r2SCAN+rVV10 run on RbBaAs3 in C2/m finished: valence-band separation E_v1 − E_v2 = 0.80 eV
r2SCAN+rVV10 run on W3MoTe6Se2 in P3m1 finished: valence-band separation E_v1 − E_v2 = 0.11 eV
DFT (r2SCAN) run on germanium(IV) oxide in Cc finished: valence-band separation E_v1 − E_v2 = 0.09 eV
r2SCAN+rVV10 run on CaLa2Se4 in I-42d finished: valence-band separation E_v1 − E_v2 = 0.00 eV
r2SCAN+rVV10 run on C12H6Br4O4S in C2/c finished: valence-band separation E_v1 − E_v2 = 0.03 eV
DFT (r2SCAN) run on Ca3CdF8 in Pm-3m finished: valence-band separation E_v1 − E_v2 = 0.13 eV
r2SCAN+rVV10 run on C34H26F2N10O4Pd in P-1 finished: valence-band separation E_v1 − E_v2 = 0.17 eV
r2SCAN+rVV10 run on zirconium phosphite in P-3m1 finished: valence-band separation E_v1 − E_v2 = 0.31 eV
r2SCAN+rVV10 run on K3Ag3CdBr8 in R-3m finished: valence-band separation E_v1 − E_v2 = 0.00 eV
DFT (r2SCAN) run on KLu(CO3)2 in C2/c finished: valence-band separation E_v1 − E_v2 = 0.14 eV
DFT (r2SCAN) run on Cs2RbScF6 in Fm-3m finished: valence-band separation E_v1 − E_v2 = 0.00 eV
r2SCAN+rVV10 run on K2AgMgBr5 in Cmc21 finished: valence-band separation E_v1 − E_v2 = 0.00 eV
DFT (r2SCAN) run on Sr2YBiO6 in P21/c finished: valence-band separation E_v1 − E_v2 = 0.00 eV
DFT (r2SCAN) run on Ca2MgTeO6 in C2/m finished: valence-band separation E_v1 − E_v2 = 0.12 eV
r2SCAN+rVV10 run on mercury(II) sulfide in Pmn21 finished: valence-band separation E_v1 − E_v2 = 0.00 eV
DFT (r2SCAN) run on BaZnP14 in Pnma finished: valence-band separation E_v1 − E_v2 = 0.00 eV
DFT (r2SCAN) run on RbGaO2 in I-42d finished: valence-band separation E_v1 − E_v2 = 0.00 eV
DFT (r2SCAN) run on Er3CuGeS7 in P63 finished: valence-band separation E_v1 − E_v2 = 0.00 eV
r2SCAN+rVV10 run on C20H19F in P-1 finished: valence-band separation E_v1 − E_v2 = 0.02 eV
DFT (r2SCAN) run on CsCu3TiS4 in P21/m finished: valence-band separation E_v1 − E_v2 = 0.00 eV
r2SCAN+rVV10 run on K4HCl2F in P2/m finished: valence-band separation E_v1 − E_v2 = 1.68 eV
DFT (r2SCAN) run on RbGeB3O7 in Pna21 finished: valence-band separation E_v1 − E_v2 = 0.00 eV
DFT (r2SCAN) run on KNaTeO4 in P21/m finished: valence-band separation E_v1 − E_v2 = 0.00 eV
r2SCAN+rVV10 run on CsCuPSe3 in P21/c finished: valence-band separation E_v1 − E_v2 = 0.04 eV
DFT (r2SCAN) run on Zn3P2S8 in P-4n2 finished: valence-band separation E_v1 − E_v2 = 0.10 eV
r2SCAN+rVV10 run on SrCa2Cl6 in P-31m finished: valence-band separation E_v1 − E_v2 = 0.10 eV
r2SCAN+rVV10 run on YInTe2 in Amm2 finished: valence-band separation E_v1 − E_v2 = 1.60 eV
DFT (r2SCAN) run on La10MgTi7O30 in P3 finished: valence-band separation E_v1 − E_v2 = 0.02 eV
DFT (r2SCAN) run on Nd6N3S4Cl in Pnma finished: valence-band separation E_v1 − E_v2 = 0.00 eV
DFT (r2SCAN) run on CsCuBeS2 in Cmme finished: valence-band separation E_v1 − E_v2 = 1.02 eV
r2SCAN+rVV10 run on NaCaBrCl2 in P21/m finished: valence-band separation E_v1 − E_v2 = 0.00 eV
r2SCAN+rVV10 run on C10H8F3LiN4O in P-1 finished: valence-band separation E_v1 − E_v2 = 0.00 eV